AlGaNP [Pmc2<sub>1</sub>] by r²SCAN → unit cell volume 120.8 Å³, number of atoms in the cell 8
CrGeO<sub>3</sub> [R-3] by r²SCAN → unit cell volume (hexagonal axes) 380.3 Å³, number of atoms in the cell 30
In<sub>5</sub>As<sub>4</sub>P [Imm2] by GGA-PBEsol → unit cell volume 552.2 Å³, number of atoms in the cell 20, volume per atom 27.61 Å³
MgNi2As [Cmcm] by r²SCAN → unit cell volume (Z = 4) 221.3 Å³
SnCdCu<sub>2</sub>Te<sub>2</sub>Se<sub>2</sub> [C2] by r2SCAN+rVV10 → unit cell volume 429.6 Å³, number of atoms in the cell 16
WCaBa<sub>2</sub>O<sub>6</sub> [C2/m] by PET-OMAD-S+D3(BJ) (machine-learned potential) → unit cell volume (20 atoms) 286.0 Å³
Ti3ZrO8 [I-42m] by MACE-MPA-0 (machine-learned potential) → unit cell volume (24 atoms) 259.4 Å³
Pt2Pd3Si4 [P3m1] by GGA-PBEsol → unit cell volume (9 atoms) 142.6 Å³, volume per atom 15.85 Å³